Calculated properties

rhombohedral PbZrO₃ (PZO) (No. 148); DFT (PBEsol) (remark: doubtful: two programs disagree under PBEsol); cell volume (hexagonal axes, Z = 6) 488.9 Å³; volume per atom 16.30 Å³
InGa3As2P2 (Pm); DFT (PBEsol); cell volume 180.8 Å³; number of formula units Z 1; volume per atom 22.59 Å³
orthorhombic NiCdGe₈ (No. 21); revPBE; cell volume 399.6 Å³; number of atoms in the cell 20
orthorhombic Pt₃PdNi₂Si₆ (No. 25); DFT (PBEsol); cell volume (12 atoms) 160.1 Å³; volume per atom 13.34 Å³
monoclinic CaDy₃Mn₄B₁₆ (No. 6); r2SCAN meta-GGA; cell volume 231.4 Å³; number of formula units Z 1
diamond cubic silicon (No. 227); DFT (PBE); cell volume (8 atoms) 163.7 Å³; volume per atom 20.46 Å³
tetragonal Mn₂AgSnSe₄ (No. 121); r2SCAN meta-GGA; cell volume 434.3 Å³; number of formula units Z 2
monoclinic Ru₃CuNiAl₅ (No. 6); DFT (PBEsol); cell volume (10 atoms) 128.6 Å³
hcp palladium (No. 194); r2SCAN meta-GGA; cell volume (2 atoms) 29.99 Å³; volume per atom 15.00 Å³
tetragonal MnFe₂Co₂Ni₇ (No. 115); MACE-MPA-0 (machine-learned potential); cell volume (12 atoms) 135.4 Å³
orthorhombic NdCuMnTe₃ (No. 63); r2SCAN meta-GGA; cell volume 625.9 Å³; number of formula units Z 4; volume per atom 26.08 Å³
tetragonal ZnTe (zinc telluride) (No. 136); DFT (PBEsol); cell volume 235.5 Å³; number of atoms in the cell 8
rhombohedral CdHg₄S₅ (No. 160); Stillinger-Weber (force field); cell volume (hexagonal axes) 752.0 Å³; number of atoms in the cell 30
cubic Ni₃Ag (No. 225); DFT (PBE); cell volume (Z = 4) 202.3 Å³; volume per atom 12.65 Å³
Zr10C9 (C2/c); r2SCAN meta-GGA; cell volume (Z = 4) 1050 Å³
cubic La₅Fe₃Al₂ (No. 199); r2SCAN meta-GGA; cell volume (40 atoms) 992.4 Å³